AsF3 in Pna21 by r²SCAN+rVV10 => bulk modulus K 16 GPa
SrScIr4 in F-43m by DFT (r2SCAN) => interband contribution to ε2 at 3 eV 10, interband contribution to ε2 at 5 eV 5.6
V-Cr compound V13Cr3 in Amm2 by DFT (r2SCAN) => ΔHf 0.0 eV atom⁻¹
Nb6Ni16Ge7 (niobium nickel germanide) in Fm-3m by DFT (r2SCAN) => median phonon energy weighted by contribution to the resistivity at 77 K 16 meV
CsCo2P2 (cesium cobalt phosphide) in I4/mmm by DFT (PBEsol) => lowest zone-center optical phonon frequency (negative if imaginary) 75.58 1/cm
Cs5AgF6 in C2/m by hybrid DFT (HSE06) => calculated direct band gap 4.97 eV, calculated Eg (with SOC) 4.91 eV
Hf8PtAs4Te8 in R-3m by DFT (r2SCAN) => crystal density 9.44 g/cm3, ΔE vs. competing phases 94 meV per atom, cohesive energy Ec 5.06 eV atom⁻¹, DOS(EF) 0.36 per eV per atom
Ag2EuBaSe2F2 in P4mm by DFT (r2SCAN) => EFG tensor eigenvalue Vzz for Ag -1.39 ×10²¹ V/m², EFG asymmetry parameter η at the Ag site 0.93, EFG tensor eigenvalue Vzz for Ba 0.78 ×10²¹ V/m², EFG asymmetry parameter η at the Ba site 0.00, magnitude of e²qQ/h at the Ba site 4.45 MHz, position of the highest-frequency peak in the barium NQR spectrum 2.22 MHz
BaPr2CoS5 (barium praseodymium cobalt sulfide) in I4/mcm by DFT (r2SCAN) => Ba root mean square displacement (1D RMSD) at 0 K 0.043 Å, Pr root mean square displacement (1D RMSD) at 0 K 0.036 Å, Co root mean square displacement (1D RMSD) at 0 K 0.044 Å, S root mean square displacement (1D RMSD) at 0 K 0.055 Å
Hf-Au-Sn compound Hf6AuSn in Pm-3 by DFT (r2SCAN) => Fermi-level DOS projected onto Hf 5d orbitals (per eV per Hf atom) 0.58, Fermi-level DOS projected onto Au 5d orbitals (per eV per Au atom) 0.046, Fermi-level DOS projected onto Sn 5s orbitals (per eV per Sn atom) 0.021, Fermi-level DOS projected onto Sn 5p orbitals (per eV per Sn atom) 0.14
WTa2Ge3Si3(001) slab in C2, 6.6 Å film by DFT (PBEsol) => average DOS within approximately ±0.2 eV of the Fermi level 0.734 states/eV per atom
Fe14AlSi (iron aluminum silicide) in P4/mmm by DFT (r2SCAN) => density of states at the Fermi level 0.53 per eV per atom
NiPO4 in Pnma, at 300 K by r²SCAN+U => Λ_median of heat-carrying phonons 33 nm, median vg (heat carriers) 3.5 km/s, median relaxation time of heat-carrying phonons 8.9 ps
CaPb4Te5 (calcium lead telluride) in I4/mmm by r²SCAN+rVV10 => mean Ca Bader volume 15.3 Å³, mean Pb Bader volume 27.5 Å³, mean Te Bader volume 42.7 Å³
InGaAs2 with an a-AlN overlayer by dielectric-dependent PBE0 (remark: a learned potential made the glass; this method failed its lab check) => calculated forbidden gap width of the dielectric 3.638 eV
V2Te2O9(110) slab in Fdd2, top layer O, then O, O, Te, VO, TeO, VO3 and 2 O, from the bulk band edges by hybrid DFT (HSE06) => surface electron affinity (EA) 5.4 eV
Na2RaP2 (sodium radium phosphide) in I4/mmm by r²SCAN+rVV10 => EFG tensor eigenvalue Vzz for P 12.1 ×10²¹ V/m², EFG asymmetry parameter η at the P site 0.00
amorphous Al3NO3, carbon-on-oxygen substitution (CO), mean over sites by DFT (r2SCAN) (remark: the same calculation in HSE06 failed its lab check in oxides; a learned potential made the glass) => (2+/+) CTL above the VBM 1.16 eV, (+/0) CTL above the VBM 1.44 eV, (0/−) CTL above the VBM 1.80 eV, (−/2−) CTL above the VBM 2.36 eV, (2+/0) CTL above the VBM 1.30 eV, (+/−) CTL above the VBM 1.62 eV
BiTa3O9 (bismuth tantalum oxide) in P21/m by hybrid DFT (HSE06) => calculated band gap Eg 4.3 eV
Bi2Cu2O2SeS in P4mm, holes by r²SCAN + spin-orbit coupling (remark: The undoped crystal's own electrons and holes change the coefficient by 10 μV/K or more up to 10¹⁸ per cm³ at 300 K, up to 10¹⁹ at 600 K and up to 10²⁰ at 900 K, and the second set's often at heavier doping and lower temperature too. Those values, of which some even have their sign reversed, hang on the gap, and on giving electrons and holes the same relaxation time. r2SCAN usually makes a gap too narrow. HSE06 gives these bands a gap of 0.82 eV) => Seebeck coefficient α for a doping density of 1e+18/cm³ at room temperature 614 μV K⁻¹, Seebeck coefficient α for a doping density of 1e+19/cm³ at room temperature 429 μV K⁻¹, Seebeck coefficient α for a doping density of 1e+20/cm³ at room temperature 248 μV K⁻¹, Seebeck coefficient α for a doping density of 1e+21/cm³ at room temperature 113 μV K⁻¹
BaSr3Zr4O12 in Pm by DFT (r2SCAN) => hole effective mass at 6° from [10−1] 2.8 m0, hole effective mass along the b axis 3.3 m0, hole effective mass at 6° from [101] 8.4 m0
AlAs0.3125P0.6875/ZnS0.6875Se0.0625Te0.25 on Ge(110) by HSE06 + spin-orbit coupling => VBM of AlAs0.3125P0.6875 relative to ZnS0.6875Se0.0625Te0.25 0.128 eV, calculated energy gap of AlAs0.3125P0.6875 1.987 eV, calculated energy gap of ZnS0.6875Se0.0625Te0.25 2.134 eV
Sn3Se4 (tin selenide) in R-3m, (0001)-oriented surface by DFT (r2SCAN) (remark: on (0001), C nearest to Sn, O to Se and Sn) => energy barrier for dissociating gaseous CO2 on the surface (r²SCAN) 3.659 eV, transition-state (TS) energy for CO2 splitting at the r2SCAN level 3.66 eV
Sc-Ru-Au compound Sc4RuAu3 in P4/mmm by DFT (r2SCAN) => Fermi-level DOS projected onto Sc 3d orbitals (per eV per Sc atom) 0.59, Fermi-level DOS projected onto Ru 4d orbitals (per eV per Ru atom) 0.29, Fermi-level DOS projected onto Au 5d orbitals (per eV per Au atom) 0.098
Cr2Rh3 in I4/mmm, (103) surface by DFT (r2SCAN) => surface energy 2.3 J m-2
B6P3AsSb2 in Cm, neutral arsenic-on-boron antisite defect (AsB) (next to 1 P), 36-atom cell by hybrid DFT (HSE06) => calculated largest eigenvalue gap in the neighborhood of the Fermi level 0.448 eV, calculated HOMO-LUMO gap 0.000 eV
hexagonal CrH in P63/mmc by r²SCAN+D3 => spin magnetic moment μS on the chromium atom 2.23 Bohr magnetons
Mg2BaPAs in P3m1 by evGW0@r²SCAN => calculated band gap Eg 1.9 eV
Tl2MnF6 in Fm-3m by r²SCAN+U => bulk modulus K 24 GPa
Dy2CdTe4 in Fd-3m by r²SCAN+rVV10 => dysprosium phonon band centre 93 1/cm, cadmium phonon band centre 93 1/cm, tellurium phonon band centre 101 1/cm
Ca-Mg-Zn compound Ca3Mg2Zn in P4/mmm by DFT (r2SCAN) => interband contribution to ε2 at 0.5 eV 41, interband contribution to ε2 at 0.75 eV 11, interband contribution to ε2 at 1 eV 5.4, interband contribution to ε2 at 1.25 eV 7.2, interband contribution to ε2 at 1.5 eV 10, interband contribution to ε2 at 2 eV 9.3
NaLiGa2Se4 (sodium lithium gallium selenide) in I-4 by DFT (PBEsol) => cell volume per atom 25 Å³/atom